First-principles data

Electron carriers in Y<sub>3</sub>SbO<sub>3</sub> (C2/m, No. 12) was studied in HSE06 + spin-orbit coupling, where its Seebeck coefficient at 600 K and a carrier concentration of 1e+18 cm⁻³ equals -732 uV/K, its Seebeck coefficient at 600 K and a carrier concentration of 1e+19 cm⁻³ equals -557 uV/K, its Seebeck coefficient at 600 K and a carrier concentration of 1e+20 cm⁻³ equals -358 uV/K and its Seebeck coefficient at 600 K and a carrier concentration of 1e+21 cm⁻³ equals -154 uV/K.
Within r2SCAN, Y<sub>3</sub>ScO<sub>6</sub> (Ia-3, No. 206) (at 300 K) is found to have a frequency below which phonons contribute 50% of κ<sub>L</sub> of 64 cm⁻¹ and a frequency below which phonons contribute 90% of κ<sub>L</sub> of 145 cm⁻¹.
Within r2SCAN, V<sub>2</sub>MnRh<sub>3</sub> (Cmmm, No. 65) is found to have an ε″ (interband, 0.5 eV) of 56, an ε″ (interband, 0.75 eV) of 43, an ε″ (interband, 1 eV) of 46, an ε″ (interband, 1.25 eV) of 51, an ε″ (interband, 1.5 eV) of 40 and an ε″ (interband, 2 eV) of 40.
Ga<sub>4</sub>N<sub>3</sub>As (P3m1, No. 156) was studied in r2SCAN, where its density of electronic states g(E) within roughly 0.2 eV on either side of the Fermi level equals 0.089 states/eV per atom.
Within r2SCAN, La<sub>2</sub>Ir<sub>2</sub>Si<sub>2</sub>C (C2/m, No. 12) is found to have a mean imaginary dielectric constant ε₂ due to interband transitions at wavelengths of 800 to 2500 nm of 20.
Within r²SCAN + spin-orbit coupling, BaGa<sub>4</sub>O<sub>7</sub> (C2/c, No. 15) is found to have a hole-band spin splitting of 0.00 meV, a spin-splitting parameter α of the valence band of 0.00 eV Å, an energy separation of the spin-split conduction bands of 0.00 meV and a spin-splitting coefficient α<sub>CB</sub> of 0.00 eV Å.
BaPt<sub>2</sub>In<sub>9</sub> (P6/mmm, No. 191) was studied in r2SCAN, where its electronic density of states N(E<sub>F</sub>) with SO coupling equals 0.39 per eV per atom.
lithium tetramolybdate (P-1, No. 2) was studied in r2SCAN, where its electron DOS effective mass equals 7.7 m₀, its effective DOS N<sub>c</sub> (T = 300 K) equals 5.4e+20 cm⁻³, its spacing of the two lowest CBs equals 0.05 eV, its m<sub>h</sub>* equals 4.0 m₀, its density-of-states mass m<sub>d</sub>* for holes equals 4.2 m₀ and its effective DOS N<sub>v</sub> (T = 300 K) equals 2.2e+20 cm⁻³.
NdSb2O4Cl (P4/mmm) was studied in N12, where its V/N equals 15.8 Å3/atom.
Ca<sub>4</sub>Pt<sub>3</sub>Ag (R-3m, No. 166) was studied in r2SCAN, where its ω<sub>p</sub> equals 4.49 eV, its r.m.s. Fermi speed equals 8.90 ×10⁵ m/s and its electrical resistivity times electron MFP equals 22.3 ×10⁻¹⁶ Ω m².
Within r2SCAN, MgIn2 (Cmcm) is found to have an ε″ (interband, 0.5 eV) of 84, an ε″ (interband, 0.75 eV) of 76, an ε″ (interband, 1 eV) of 72, an ε″ (interband, 1.25 eV) of 61, an ε″ (interband, 1.5 eV) of 36 and an ε″ (interband, 2 eV) of 14.
Within HSE06, Tl<sub>2</sub>NiAsF<sub>6</sub> (P-1, No. 2) is found to have a calculated minimum vertical gap between the valence and conduction bands of 2.20 eV and a calculated E<sub>g</sub>^SOC of 1.93 eV.
Within r2SCAN, MgCrO4 (Cmcm) is found to have a vibrational Helmholtz free energy at 50 K of 81 meV atom⁻¹, a vibrational Helmholtz free energy at 100 K of 80 meV atom⁻¹, a vibrational Helmholtz free energy at 200 K of 72 meV atom⁻¹, a vibrational Helmholtz free energy at 298 K of 58 meV atom⁻¹, a vibrational Helmholtz free energy at 600 K of -19 meV atom⁻¹ and a vibrational Helmholtz free energy at 1000 K of -174 meV atom⁻¹.
SmCuPb (P6<sub>3</sub>mc, No. 186) was studied in r²SCAN + spin-orbit coupling (remark: The undoped crystal's own electrons and holes change the coefficient by 10 μV/K or more up to 10²⁰ per cm³ at 300 K, up to 10²⁰ at 600 K and up to 10²¹ at 900 K, and the second set's often at heavier doping and lower temperature too. Those values, of which some even have their sign reversed, hang on the overlap, and on giving electrons and holes the same relaxation time. r2SCAN can close a real gap. In the DFT code and without spin-orbit coupling, HSE06 gives these bands no gap), where its intrinsic Seebeck coefficient at 300 K equals -20 uV/K, its intrinsic Seebeck coefficient at 600 K equals -31 uV/K and its intrinsic Seebeck coefficient at 900 K equals -36 uV/K.
BaScNpO<sub>6</sub> (P-31c, No. 163) was studied in r2SCAN, where its electron DOS effective mass equals 24 m₀, its effective DOS N<sub>c</sub> (T = 300 K) equals 3e+21 cm⁻³, its spacing of the two lowest CBs equals 0.00 eV, its m<sub>h</sub>* equals 3.8 m₀, its density-of-states mass m<sub>d</sub>* for holes equals 5.3 m₀ and its effective DOS N<sub>v</sub> (T = 300 K) equals 3e+20 cm⁻³.
NaNpMo2O8 (I-4) was studied in r2SCAN, where its conduction-band effective mass parallel to the ab plane equals 1.4 m₀.